formula	space group	method	result
Pb<sub>2</sub>MnO<sub>4</sub>	P-42<sub>1</sub>c, no. 114	optB86b-vdW	unit cell volume 847.3 Å³; number of atoms in the cell 56; volume per atom 15.13 Å³
SnYSbS<sub>4</sub>	I-4m2, no. 119	PET-MAD-S 1.6 (machine-learned potential)	volume of the conventional unit cell (Z = 2) 349.4 Å³